compound & space group & method & remark & result \\
\hline
calcium chromium oxide (Ca$_3$Cr$_2$O$_7$) & I4/mmm & DFT (r2SCAN) & not the ground state & total magnetic moment 4.00 μB per formula unit \\
iron palladium phosphide (FePdP) & Pnma & DFT (r2SCAN) & - & total spin moment per formula unit 0.00 μB \\
cesium lead lanthanum fluoride (CsPb$_2$LaF$_8$) & P$\bar{3}$m1 & hybrid DFT (HSE06) & - & magnetic moment per formula unit 0.00 μB \\
inverse spinel SnZn$_2$O$_4$ & Imma & DFT (r2SCAN) & - & net magnetic moment 0.00 μB per formula unit \\
Sr4NiTaO8 & Imma & r2SCAN+U & the magnetic order is undecided & magnetic moment 1.00 μB/formula unit \\
potassium osmium oxide (KOs$_2$O$_6$) & Fd$\bar{3}$m & r2SCAN+D4 & in its own antiferromagnetic order & total spin moment 0.00 μB/formula unit \\
FeSrSbO$_5$ & C2/c & hybrid DFT (HSE06) & - & total magnetic moment per formula unit 0.00 μ_B \\
lutetium aluminum sulfide (LuAl$_3$S$_6$) & R3 & DFT (r2SCAN) & - & total magnetic moment per formula unit 0.00 μB \\
zirconium vanadium tungsten nitride (Zr$_4$VWN$_6$) & C2/m & HISS & not the ground state & magnetic moment 2.60 μB per formula unit \\
Th$_4$CN$_3$ & I4/mmm & DFT (r2SCAN) & - & total spin moment per formula unit 0.00 μB \\
HfLuRb$_2$O$_3$N & Pnma & r2SCAN+rVV10 & - & magnetic moment 0.00 μB/formula unit \\
MnRh3Sb4 & Pmc21 & r2SCAN+rVV10 & - & total spin moment 0.00 μB per formula unit \\
Ti12O23(O2) & C2/m & DFT (r2SCAN) & - & total spin moment 0.00 μB per formula unit \\
lithium gallium vanadium oxide (Li$_3$Ga$_3$VO$_8$) & C2/m & DFT (r2SCAN) & another spin order may be lower & magnetic moment per formula unit 0.99 μB \\
MnSAt & Pmmn & r2SCAN+rVV10 & - & total spin moment per formula unit 0.00 μB \\
MgHf3N & Pm-3m & DFT (r2SCAN) & - & total spin moment 0.00 μB/formula unit \\
SrCr2O6 & C2/m & r2SCAN+U & the magnetic order is undecided & net moment 2.00 μB/formula unit \\
hafnium palladium silicide (HfPdSi) & Pnma & DFT (r2SCAN) & - & net magnetic moment 0.00 μB per formula unit \\
lanthanum palladium silicide (LaPdSi$_3$) & I4mm & r2SCAN+rVV10 & - & net magnetic moment 0.00 μB per formula unit \\
K2TiF6 & P-3m1 & DFT (PBE) & - & magnetic moment per formula unit 0.00 μB \\
palladium manganese antimonide (PdMnSb) & I$\bar{4}$m2 & DFT (PBE) & not the ground state & total magnetic moment 0.00 μB per formula unit \\
Mg-Rh-Pt compound Mg$_2$RhPt$_9$ & P4/mmm & DFT (r2SCAN) & - & magnetic moment 0.00 μB per formula unit \\
titanium vanadium oxide (TiV$_3$O$_8$) & Pmm2 & hybrid DFT (HSE06) & another spin order may be lower & total spin moment 3.0 μB/formula unit \\
KMoO$_6$P & Fddd & DFT (r2SCAN) & - & total magnetic moment 0.00 μB/formula unit \\
strontium tantalum nitride (Sr$_2$TaN$_3$) & Cmcm & DFT (r2SCAN) & - & magnetic moment per formula unit 0.00 μB \\
indium aluminum phosphide (In$_3$AlP$_4$) & P$\bar{4}$3m & r2SCAN+rVV10 & - & total magnetic moment per formula unit 0.00 μ_B \\
BiSi2O4 & P1 & r2SCAN+rVV10 & - & total magnetic moment 0.00 μB/formula unit \\
BaBOF$_3$ & P2$_1$ & DFT (r2SCAN) & - & total magnetic moment 0.00 μB/formula unit \\
RhAuGe2 & P-3m1 & DFT (r2SCAN) & - & magnetic moment 0.00 μB/formula unit \\
Rh2Pd3Bi4 & I4/mmm & r2SCAN+rVV10 & - & net magnetic moment 0.00 μB/formula unit \\
KCrTe2 & R-3m & vdW-DF-cx & - & total spin moment 3.0 μB/formula unit \\
YNpH4 & P4/mmm & vdW-DF2 & another spin order may be lower & total magnetic moment 4.18 μB/formula unit \\